DFT results

When Y2MgCoC (yttrium magnesium cobalt carbide) in P4/mmm, tetragonal is calculated with r2SCAN, the net magnetic moment is 0.00 μB per atom. When Zr2VGa3 intermetallic in R-3m, rhombohedral is calculated with PBEsol+SOC, the net magnetic moment is 0.08 μB per atom.